Calculated properties

Calculations on the (10-11) surface of δ′-NbN (space group P63/mmc) (ending in Nb over N and, on the other side, ending in N over Nb) with r2SCAN meta-GGA yield an average surface energy of 2.45 J m⁻² and an isotropic part of the mean tensile surface stress of 3.7 N/m. With r2SCAN meta-GGA, we obtain for a (101) slab of tetragonal Au4Mn (space group I4/m) (top layer Au, then Au, Au and Mn and, on the other side, top layer Au, then Mn) an average surface energy of 1.25 J m⁻² and an isotropic part of the mean tensile surface stress of 1.2 N/m. Calculations on a (110) slab of skutterudite Ru4CeP12 (top layer half a plane of P, then P and, on the other side, top layer half a plane of P, then Ru2P2) with r2SCAN meta-GGA yield an average surface energy of 1.71 J m⁻² and an isotropic part of the mean tensile surface stress of -0.4 N/m. Calculations on a (100) slab of monoclinic Fe4Mn8Y (space group Cm) (top layer YMn4, then Mn and, on the other side, top layer Mn, then Mn and 4 Fe) with r2SCAN meta-GGA yield an average surface energy of 1.98 J m⁻² and an isotropic part of the mean tensile surface stress of -0.1 N/m.